Calculations on Ba4TaAs4 [P42/nmc] with r2SCAN+rVV10 yield a total magnetic moment of 0.97 μB/formula unit.